DFT results

compound & symmetry & case & method & remark & result \\
\hline
Ga2B4N3P3 & P3m1 & - & HSEsol & - & volume 10.8 Å³ per atom \\
Au2Sb & P63/mmc & (11-20) surface, 4.2 Å film & r2SCAN+SOC & doubtful: it includes the strain energy of another functional's geometry & surface energy 0.45 J/m² \\